Simulation summary

According to r²SCAN+SOC, AuCu (Pm-3m) has a unit cell volume of 28.82 Å³ and a number of atoms in the cell of 2.